compound & space group & theory & g(E$_F$) [per eV per atom] \\
\hline
MgScSe2 & P-3m1 & r2SCAN & 0.35 \\
Ba$_2$Sr$_5$Bi$_3$P$_2$ & I4/mmm, No. 139 & r2SCAN+rVV10 & 0.36 \\
Ti$_3$GeC & Cmcm, No. 63 & r2SCAN & 0.61 \\
CaAgAl$_4$ & Cmcm, No. 63 & r2SCAN & 0.22 \\
Ca$_6$ZnGa$_5$ & Cmmm, No. 65 & r2SCAN & 0.45 \\
ZrCr2Al4 & I4/mmm & r2SCAN & 0.16 \\
Pt$_4$CuZn$_5$ & P4/mmm, No. 123 & r2SCAN & 0.24 \\
CoNiCuSi & F$\bar{4}$3m, No. 216 & r2SCAN & 0.29 \\
AgSb$_2$Te$_3$ & Immm, No. 71 & r2SCAN+rVV10 & 0.41 \\
HoCoSn & Pnma, No. 62 & r2SCAN & 0.52 \\
Bi$_3$SnSe$_6$ & P2$_1$/m, No. 11 & r2SCAN+rVV10 & 0.30 \\
Ti$_2$Pd$_2$In & P4/mbm, No. 127 & r2SCAN & 0.75 \\
Ba$_2$Ag & Pnma, No. 62 & r2SCAN+rVV10 & 0.92 \\
ScMg4Pt15 & P4/mmm & r2SCAN & 0.87 \\
TaRuB & Pmma & r2SCAN & 0.53 \\
Pd$_5$PtAl$_6$ & Immm, No. 71 & r2SCAN & 0.30 \\